First-principles data

Task: estimate the mBEEF result for Cs2PtF6 (space group Fm-3m).
Answer: cell volume (Z = 4) 768.9 Å³

Q: What does r2SCAN give for intermetallic ScNi4 (space group C2/m, monoclinic)?
A: The unit-cell volume is 374.1 Å³ and the number of atoms in the cell is 30.